Computed values

zinc-blende InP [F-43m], Zn on In's site next to a vacancy of P | HSE06 | total magnetic moment in charge state +2 0 μB | total magnetic moment in charge state 0 0 μB